compound & space group & theory & result \\
\hline
Li$_{15}$Al$_{2}$Si$_{3}$ & R3m & PBE & calculated density 1.31 g/cm^3; formation energy with respect to competing phases 28 meV atom⁻¹; cohesive energy of the solid 2.43 eV/atom; total DOS at the Fermi energy 0.34 per eV per atom \\
BaSi$_{2}$B$_{2}$O$_{8}$ & P$\bar{3}$ & r2SCAN & calculated density 3.61 g/cm^3; formation energy with respect to competing phases 11 meV atom⁻¹; cohesive energy of the solid 6.56 eV/atom \\